Calculated properties

r2SCAN gives GaAl3N4 (space group P3m1) (at 10 GPa) a lowest optical phonon at the zone centre (negative if imaginary) of 131.6 cm⁻¹, a mean lattice thermal conductivity at 300 K of 195.5 W/(m K), a lattice thermal conductivity across the c axis at 300 K of 240.2 W/(m K), a lattice thermal conductivity along the c axis at 300 K of 106.3 W/(m K) and a mean lattice thermal conductivity at 300 K with a single isotope of each element of 205.1 W/(m K).

MACE-MPA-0 (machine-learned potential) gives HgMg3S2Te2 (space group R3m) a lowest optical phonon at the zone centre (negative if imaginary) of 21.51 cm⁻¹.

r2SCAN predicts that HfTa2Nb2 (space group C2/m) has a lowest optical phonon at the zone centre (negative if imaginary) of 52.87 cm⁻¹.

HSE06 gives Hf2Co3Al (space group R-3m) a lowest optical phonon at the zone centre (negative if imaginary) of 91.91 cm⁻¹.